First-principles data

Rh5Sb in Cmmm / r²SCAN (remark: metallic, and in good metals electrons carry most of the heat) / B/G: 2.41 / longitudinal sound velocity vL: 5.60 km s⁻¹ / transverse elastic wave velocity vt: 2.89 km s⁻¹ / mean acoustic wave velocity: 3.24 km s⁻¹ / Debye temperature θD: 394 K / minimum lattice thermal conductivity: 1.1 W/m-K
Ba4InSb4 in P42/nmc / r²SCAN+rVV10 (remark: metallic, and in good metals electrons carry most of the heat) / B/G: 2.40 / longitudinal sound velocity vL: 3.14 km s⁻¹ / transverse elastic wave velocity vt: 1.62 km s⁻¹ / mean acoustic wave velocity: 1.82 km s⁻¹ / Debye temperature θD: 157 K / minimum lattice thermal conductivity: 0.30 W/m-K
TaMo2Te6 in C2/m / r²SCAN+rVV10 (remark: metallic, and in good metals electrons carry most of the heat) / B/G: 1.76 / longitudinal sound velocity vL: 2.81 km s⁻¹ / transverse elastic wave velocity vt: 1.60 km s⁻¹ / mean acoustic wave velocity: 1.78 km s⁻¹ / Debye temperature θD: 178 K / minimum lattice thermal conductivity: 0.38 W/m-K
Y3Mg3IrCuAg in P-6 / r²SCAN (remark: metallic, and in good metals electrons carry most of the heat) / B/G: 2.96 / longitudinal sound velocity vL: 4.04 km s⁻¹ / transverse elastic wave velocity vt: 1.95 km s⁻¹ / mean acoustic wave velocity: 2.19 km s⁻¹ / Debye temperature θD: 233 K / minimum lattice thermal conductivity: 0.56 W/m-K
CsNaZn2P2 in P-3m1 / r²SCAN / B/G: 1.44 / longitudinal sound velocity vL: 4.47 km s⁻¹ / transverse elastic wave velocity vt: 2.68 km s⁻¹ / mean acoustic wave velocity: 2.97 km s⁻¹ / Debye temperature θD: 307 K / minimum lattice thermal conductivity: 0.66 W/m-K
BaNi(SO4)2 in C2/m / r²SCAN+U / B/G: 1.80 / longitudinal sound velocity vL: 5.04 km s⁻¹ / transverse elastic wave velocity vt: 2.85 km s⁻¹ / mean acoustic wave velocity: 3.17 km s⁻¹ / Debye temperature θD: 394 K / minimum lattice thermal conductivity: 1.0 W/m-K
HfPd6Sb in P4/mmm / r²SCAN (remark: metallic, and in good metals electrons carry most of the heat) / B/G: 2.72 / longitudinal sound velocity vL: 4.63 km s⁻¹ / transverse elastic wave velocity vt: 2.30 km s⁻¹ / mean acoustic wave velocity: 2.58 km s⁻¹ / Debye temperature θD: 304 K / minimum lattice thermal conductivity: 0.81 W/m-K
Ag2HgSiTeSe3 in Cm / r²SCAN+rVV10 / B/G: 3.09 / longitudinal sound velocity vL: 2.96 km s⁻¹ / transverse elastic wave velocity vt: 1.41 km s⁻¹ / mean acoustic wave velocity: 1.58 km s⁻¹ / Debye temperature θD: 158 K / minimum lattice thermal conductivity: 0.36 W/m-K
Eu2BN2Br in R-3m / r²SCAN / B/G: 2.88 / longitudinal sound velocity vL: 3.65 km s⁻¹ / transverse elastic wave velocity vt: 1.78 km s⁻¹ / mean acoustic wave velocity: 2.00 km s⁻¹ / Debye temperature θD: 217 K / minimum lattice thermal conductivity: 0.53 W/m-K
Cs8Ta6O19 in I4/m / r²SCAN / B/G: 3.19 / longitudinal sound velocity vL: 2.55 km s⁻¹ / transverse elastic wave velocity vt: 1.20 km s⁻¹ / mean acoustic wave velocity: 1.35 km s⁻¹ / Debye temperature θD: 145 K / minimum lattice thermal conductivity: 0.36 W/m-K
LaY3Pt2 in Pmc21 / r²SCAN (remark: metallic, and in good metals electrons carry most of the heat) / B/G: 3.37 / longitudinal sound velocity vL: 3.35 km s⁻¹ / transverse elastic wave velocity vt: 1.54 km s⁻¹ / mean acoustic wave velocity: 1.74 km s⁻¹ / Debye temperature θD: 175 K / minimum lattice thermal conductivity: 0.41 W/m-K
K3LiIrO4 in C2/c / r²SCAN / B/G: 2.47 / longitudinal sound velocity vL: 3.95 km s⁻¹ / transverse elastic wave velocity vt: 2.03 km s⁻¹ / mean acoustic wave velocity: 2.27 km s⁻¹ / Debye temperature θD: 266 K / minimum lattice thermal conductivity: 0.69 W/m-K